## LaAgSe$_2$ (P2/m)
HSE06 hybrid DFT results
calculated E$_g$ (direct): 2.704 eV